{"compound": "Ru₃S₈", "space_group": "R3̄, no. 148", "method": "r2SCAN", "EFG Vzz (Ru) [×10²¹ V/m²]": 3.92, "Ru quadrupolar asymmetry parameter ηQ": 0.38, "size of the Ru NMR quadrupolar coupling CQ [MHz]": 43.6, "highest nuclear quadrupole resonance frequency of ruthenium [MHz]": 12.8}
{"compound": "ZrInAuTe₃", "space_group": "Cmcm, no. 63", "method": "r2SCAN+rVV10", "interband imaginary permittivity ε″ at 3 eV": 15, "interband imaginary permittivity ε″ at 5 eV": 8.6}
{"compound": "Al₉Y₂Sr", "space_group": "R3̄m, no. 166", "method": "r2SCAN", "PDOS(EF) of strontium 4d orbitals per eV per atom of Sr": 0.29, "PDOS(EF) of yttrium 4d orbitals per eV per atom of Y": 0.52, "PDOS(EF) of aluminum 3p orbitals per eV per atom of Al": 0.21}
{"compound": "Ba6Ru2ON6", "space_group": "R-3", "method": "r2SCAN", "normalized volume derivative of the magnetic moment, (V/M)(dM/dV)": 0.32, "bulk modulus [GPa]": 57.5}
{"compound": "Ru₂MnMgC", "space_group": "P4/mmm, no. 123", "method": "r2SCAN", "net magnetization [Bohr magnetons per atom]": 0.0}
{"compound": "GeS2", "space_group": "P42/nmc", "system": "at 300 K", "method": "r2SCAN+rVV10", "size of cubic forces relative to harmonic forces in per cent for classical thermal motion": 16, "percentage of the inverse lifetime of heat-carrying phonons due to four-phonon collisions": 9, "wave-like tunneling share of κL in percent": 1}
{"compound": "LaAgSb", "space_group": "P63/mmc", "system": "121Sb Mössbauer spectrum", "method": "r2SCAN+rVV10", "antimony isomer shift referenced to InSb [mm/s]": 1.44, "Mössbauer quadrupole coupling of antimony [mm/s]": 3.73, "EFG Vzz (Sb) [×10²¹ V/m²]": -8.51, "Sb quadrupolar asymmetry parameter ηQ": 0.00}
{"compound": "Ni₉Zr₂Y", "space_group": "P4/mmm, no. 123", "method": "r2SCAN", "interband imaginary permittivity ε″ at 3 eV": 26, "interband imaginary permittivity ε″ at 5 eV": 6.9}
{"compound": "Li₃BS₃", "space_group": "Pnma, no. 62", "system": "Ce_Li, 8d: 0.17, 0.51, 0.6", "method": "r2SCAN with HSE06 band edges", "no. of unpaired e⁻ (charge +2)": 1, "no. of unpaired e⁻ (charge +1)": 2, "no. of unpaired e⁻ (charge 0)": 3}
{"compound": "Fe₉Ge", "space_group": "C2/m, no. 12", "system": "external pressure of 5 GPa", "method": "r2SCAN", "unit cell dimension a [Å]": 12.09, "cell length b [Å]": 4.008, "c-axis lattice parameter [Å]": 4.930, "density ρ [g/cm3]": 8.316, "nearest-neighbor distance averaged over all atoms [Å]": 2.444, "shortest Fe–neighbor distance in the first coordination shell [Å]": 2.424, "measured": "Fe0.9Ge0.1 (α solid solution, Im-3m) at ambient pressure: density 7.97 g/cm³ (heat treated at 1000 C)"}
{"compound": "Hf₇CeO₁₆", "space_group": "P1, no. 1", "method": "HSE06", "computed Eg [eV]": 3.9}
{"compound": "ZnCd₃Te₄", "space_group": "P3m1, no. 156", "method": "HISS", "lowest q = 0 optical phonon frequency ν_opt (minus sign if imaginary) [cm⁻¹]": 27.19}
{"compound": "Mn₈CaS₁₆", "space_group": "P3̄m1, no. 164", "method": "r2SCAN+rVV10", "net magnetization [Bohr magnetons per atom]": 1.0}
{"compound": "RhBiSr₃O₆", "space_group": "R3̄c, no. 167", "method": "r2SCAN", "√⟨u_c²⟩ of Sr at 298 K [Å]": 0.079, "u_rms,⊥c(Sr, 298 K) [Å]": 0.078, "√⟨u_c²⟩ of Bi at 298 K [Å]": 0.067, "u_rms,⊥c(Bi, 298 K) [Å]": 0.076, "√⟨u_c²⟩ of Rh at 298 K [Å]": 0.055, "u_rms,⊥c(Rh, 298 K) [Å]": 0.059}
{"compound": "Dy2O3", "space_group": "Ia-3, cubic", "system": "germanium on the dysprosium site, Wyckoff position 8a (0, 0, 0)", "method": "r2SCAN with HSE06 band edges", "remark": "4f levels left out", "(+/−) CTL above the VBM [eV]": 3.55, "(+/−) CTL below the CBM [eV]": 1.93}
{"compound": "InKP₂S₇", "space_group": "C2, no. 5", "method": "r2SCAN+rVV10", "effective mass mn* for electrons 8° away from [101] [m0]": 1.4, "me* along b [m0]": 1.6, "electron m* at 22° relative to the c axis [m0]": 6.8}
{"compound": "Eu4As2O", "space_group": "I4/mmm", "method": "r2SCAN+rVV10", "maximum ρλ over the transport axes [×10⁻¹⁶ Ω m²]": 407, "current spin polarization [%]": 96}
{"compound": "SnY₅Te₅", "space_group": "C2/m, no. 12", "method": "r2SCAN+rVV10", "interband imaginary permittivity ε″ at 3 eV": 8.6, "interband imaginary permittivity ε″ at 5 eV": 8.2}
{"compound": "C₁₀H₈CdCl₂I₂N₂", "space_group": "P2₁/c, no. 14", "method": "r2SCAN+rVV10", "E above hull [meV per atom]": 305, "cohesive energy of the solid [eV/atom]": 4.61, "density ρ [g/cm3]": 2.66, "ΔHf (incl. SOC) [eV/atom]": -0.117}
{"compound": "AsTeSe₂", "space_group": "C2/c, no. 15", "method": "r2SCAN+D4", "heat of formation [eV/atom]": 0.0}
{"compound": "ZnAgRh₂Ba₄", "space_group": "P6̄m2, no. 187", "method": "r2SCAN+rVV10", "heat of formation [eV/atom]": -0.2}
{"compound": "Ir₂SrP₂", "space_group": "P3₂21, no. 154", "method": "HSE06", "computed Eg [eV]": 0.6}
{"compound": "Zr2Co21B6", "space_group": "Fm-3m", "system": "double counting: fixed, kelvin: 300", "method": "r2SCAN+DMFT at 300 K with a fixed double counting", "magnetic-ion character at the poorer band edge in DMFT, set to 0 if gapless or if a wide band determines the gap [%]": 0.00}
{"compound": "Ga3AlO6", "space_group": "R-3", "system": "interstitial Al, in the growth that favours it most", "method": "r2SCAN with HSE06 band edges", "remark": "further charges may be stable", "formation energy in the +3 charge state with the Fermi level at the valence band maximum [eV]": -7.52}
{"compound": "Ti₃O(101̄0)/terbium nitride (100) Schottky contact", "method": "r2SCAN+rVV10 with HSE06 band edges", "remark": "this method failed a lab check: a barrier's change between two metals on one substrate; 4f levels left out", "electron Schottky barrier [eV]": -0.25, "hole Schottky barrier [eV]": 0.98}
{"compound": "NbWIr6", "space_group": "P-6m2", "method": "r2SCAN", "average partial charge on niobium by Bader partitioning [e]": 1.65, "average partial charge on tungsten by Bader partitioning [e]": 1.34, "average partial charge on iridium by Bader partitioning [e]": -0.50}
{"compound": "CsTl3Se2", "space_group": "C2/m", "system": "(201) surface", "method": "r2SCAN", "surface formation energy [J m-2]": 0.1}
{"compound": "AlNb", "space_group": "Cmmm, no. 65", "method": "PBEsol", "remark": "without LO-TO splitting", "maximum zone-center phonon frequency (no LO-TO splitting) [cm⁻¹]": 320}
{"compound": "Al₂Ga₂Ag₃", "space_group": "C2/m, no. 12", "method": "r2SCAN", "CIELAB lightness": 85, "CIELAB a*": -1, "b* (CIELAB color)": -4, "C*": 4}
{"compound": "HfMn6Al6", "space_group": "Imm2", "method": "r2SCAN", "net magnetization [Bohr magnetons per atom]": 0.0}
{"compound": "pseudobrookite Ti₂MgO₅", "system": "Zn_Ti, 1-in-12 replacement", "method": "MACE-MPA-0 (machine-learned potential)", "substitution energy E_sub [eV]": 6.9}
{"compound": "MgCuAu6", "space_group": "P4/mmm", "method": "r2SCAN", "σ_abs/V for a small spherical nanoparticle in water at λ = 400–700 nm [μm²/μm³]": 27, "σ_abs/V for a small spherical nanoparticle in water at λ = 700–1350 nm [μm²/μm³]": 1.4}